Task: estimate the r²SCAN+rVV10 result for Si₀.₅₁Al₀.₄₉O₁.₀₅N₀.₄₇ glass (remark: a learned potential made the glass).
Answer: harmonic heat capacity (100 K) 0.215 J/(g K), harmonic heat capacity (150 K) 0.378 J/(g K), harmonic heat capacity (200 K) 0.522 J/(g K), harmonic heat capacity (250 K) 0.644 J/(g K), harmonic heat capacity (300 K) 0.744 J/(g K) and harmonic heat capacity (400 K) 0.891 J/(g K)

Q: What does GGA-PBEsol give for Y4Hf3 in I4/mmm (+2% biaxial strain in the (001) plane) (remark: doubtful: the average over energy may be far from the value at the Fermi level itself, and can even change the other way)?
A: The density of states within about 0.2 eV of the Fermi level is 1.567 states/eV per atom.

Task: estimate the r²SCAN result for a (201)-oriented surface of orthorhombic Sc₃HfH₈ in Cmmm, No. 65.
Answer: surface energy 1.08 J/m2

Task: estimate the r²SCAN result for orthorhombic CuAu₆Al in Cmmm, No. 65.
Answer: calculated band gap 0.00 eV

Task: estimate the r²SCAN result for tetragonal ordered Cd₀.₅Zn₀.₅Te in P-4m2, No. 115 (remark: signs depend on the cell's orientation).
Answer: second-harmonic coefficient (d31) -60.6 pm/V

Q: What does r²SCAN+rVV10 give for orthorhombic TaV₂WTe₈ in Imm2, No. 44 (remark: doubtful: it includes the strain energy of another functional's geometry)?
A: The formation energy is -0.30 eV/atom.

Task: estimate the r²SCAN+rVV10 result for amorphous Sn54Hf26Si12W8 oxide (remark: a learned potential made the glass).
Answer: harmonic heat capacity (500 K) 0.416 J/(g K) and harmonic heat capacity (600 K) 0.432 J/(g K)

Q: What does r²SCAN give for Ca2MgN2 in P21/c (at 600 K)?
A: The lattice thermal conductivity within one 100 nm grain (a) is 2.4 W/(m K), the lattice thermal conductivity within one 100 nm grain (b) is 3.0 W/(m K) and the lattice thermal conductivity within one 100 nm grain (c) is 3.1 W/(m K).